First-principles data

Mn4GaAl in Cmmm, -3.6% biaxial strain in the (001) plane, other dimensions held
functional: PET-OMat-S (machine-learned potential)
lowest optical phonon frequency at Γ (imaginary shown as negative): 227.3 cm⁻¹

β-SrCN2 in R-3m, at 4 GPa
functional: PBEsol
lowest optical phonon frequency at Γ (imaginary shown as negative): 232.6 cm⁻¹

SrIr2O6 in P-31m, +1.8% shear strain between [11-20] and [1-100]
functional: SevenNet-0 (machine-learned potential)
lowest optical phonon frequency at Γ (imaginary shown as negative): 90.91 cm⁻¹

C18H18Br2N2O2 in P-1
functional: rVV10
lowest optical phonon frequency at Γ (imaginary shown as negative): 35.82 cm⁻¹

Li3YSc2S3Te3 in P31m, +0.8% biaxial strain in the (10-10) plane
functional: PET-OMAD-S (machine-learned potential)
lowest optical phonon frequency at Γ (imaginary shown as negative): 61.65 cm⁻¹

Ge2As2Te5 in P-3m1, -2.4% biaxial strain in the (10-10) plane
functional: r²SCAN+rVV10
lowest optical phonon frequency at Γ (imaginary shown as negative): -83.35 cm⁻¹

Cd2HgSSe2 in P3m1
functional: N12
lowest optical phonon frequency at Γ (imaginary shown as negative): 25.86 cm⁻¹

C54 TiGe2
functional: PBEsol
lowest optical phonon frequency at Γ (imaginary shown as negative): 94.12 cm⁻¹

C3H3IN2O3 in P21/m
functional: HSE06+D3(BJ)
lowest optical phonon frequency at Γ (imaginary shown as negative): 29.78 cm⁻¹

SrZnGa in P63/mmc
functional: PET-OMat-S (machine-learned potential)
lowest optical phonon frequency at Γ (imaginary shown as negative): 59.15 cm⁻¹

GeC in R3m, on the lattice of SiC
functional: PBEsol
lowest optical phonon frequency at Γ (imaginary shown as negative): 77.81 cm⁻¹
orientationally averaged electronic relative permittivity ε_r,∞: 7.350
long-wavelength index of refraction (isotropic average): 2.711
n_e − n_o: 0.030

TiGeO4 in I-4m2, -1.2% biaxial strain in the (110) plane
functional: rigid-ion Morse (force field)
lowest optical phonon frequency at Γ (imaginary shown as negative): 248.5 cm⁻¹

GaBP2 in P-4m2
functional: PBEsol
lowest optical phonon frequency at Γ (imaginary shown as negative): 163.2 cm⁻¹

Sn2PbSi5 in Cmm2
functional: PET-OMAD-S (machine-learned potential)
remark: metallic, and in good metals electrons carry most of the heat; the lattice part leaves out scattering by electrons, so may be too high
lowest optical phonon frequency at Γ (imaginary shown as negative): 42.67 cm⁻¹
average κ_L at 300 K: 11.79 W/(m K)
mean κ_lat of the monoisotopic crystal at T = 300 K: 12.21 W/(m K)

SrAg4Sb2 in R-3m, +3% uniaxial strain along [11-20], other dimensions held
functional: r2SCAN
lowest optical phonon frequency at Γ (imaginary shown as negative): 24.33 cm⁻¹

PtCuAl in P-3m1
functional: PBEsol
lowest optical phonon frequency at Γ (imaginary shown as negative): 65.84 cm⁻¹

Sb2Se2Te in R3m
functional: r²SCAN+D3(BJ)
lowest optical phonon frequency at Γ (imaginary shown as negative): 45.61 cm⁻¹

wurtzite BeO in P63mc
functional: PBEsol
lowest optical phonon frequency at Γ (imaginary shown as negative): 323.7 cm⁻¹
average κ_L at 300 K: 370.4 W/(m K)
lattice thermal conductivity κ_⊥ (normal to c) at 300 K: 372.1 W/(m K)
κ_L along the c axis at 300 K: 367.1 W/(m K)
mean κ_lat of the monoisotopic crystal at T = 300 K: 378.3 W/(m K)
expt.: thermal conductivity = 250 W/(m K) (wurtzite, ceramic), thermal conductivity = 370 W/(m K) (bromellite, in the basal plane), thermal conductivity = 209 W/(m K) (311 K)

SOI2 in P21/m
functional: HSE06+D3(BJ)
lowest optical phonon frequency at Γ (imaginary shown as negative): 29.38 cm⁻¹

B2Ga2Al3P7 in R3m
functional: PET-OMat-S (machine-learned potential)
lowest optical phonon frequency at Γ (imaginary shown as negative): 51.60 cm⁻¹

Cd2Zn3S3Se2 in R3m
functional: PBEsol
lowest optical phonon frequency at Γ (imaginary shown as negative): 30.27 cm⁻¹

Ga2Al3P2Sb3 in R3m
functional: HSE06
lowest optical phonon frequency at Γ (imaginary shown as negative): 39.09 cm⁻¹

HgTe in F-43m, -1.5% biaxial strain in the (001) plane
functional: Stillinger-Weber (force field)
lowest optical phonon frequency at Γ (imaginary shown as negative): 171.7 cm⁻¹

Pt5AuIn2 in I4/mmm
functional: PET-OMAD-S (machine-learned potential)
lowest optical phonon frequency at Γ (imaginary shown as negative): 61.22 cm⁻¹

BaZnIn in C2/m
functional: PBEsol
lowest optical phonon frequency at Γ (imaginary shown as negative): 51.87 cm⁻¹
electron-phonon coupling parameter: 0.901
conduction-electron mean free path at 300 K: 2.294 nm

BaAgGa in P4/nmm
functional: HSE06
lowest optical phonon frequency at Γ (imaginary shown as negative): 51.74 cm⁻¹

MgNbVO2F8 in Cm, +2.4% uniaxial strain along [100]
functional: r²SCAN+D3(BJ)
lowest optical phonon frequency at Γ (imaginary shown as negative): 44.58 cm⁻¹

NiPtPb2 in P-3m1
functional: HSE06
lowest optical phonon frequency at Γ (imaginary shown as negative): 96.44 cm⁻¹

TiRh4Zn2Ge in P4/mmm
functional: PBEsol
lowest optical phonon frequency at Γ (imaginary shown as negative): 123.0 cm⁻¹
basal-plane resistivity due to electron-phonon scattering at 300 K: 14.04 micro-ohm cm
phonon resistivity ρ_ph parallel to c at T = 300 K: 10.33 micro-ohm cm
electron-phonon coupling parameter: 0.152
conduction-electron mean free path at 300 K: 18.00 nm

Au2Cu3AgIn2 in C222
functional: PBEsol
lowest optical phonon frequency at Γ (imaginary shown as negative): 43.65 cm⁻¹

Y2Pd2PBiO2 in P4mm
functional: PBEsol
lowest optical phonon frequency at Γ (imaginary shown as negative): 50.32 cm⁻¹

WCu2 in I4/mmm
functional: PBEsol
lowest optical phonon frequency at Γ (imaginary shown as negative): 141.7 cm⁻¹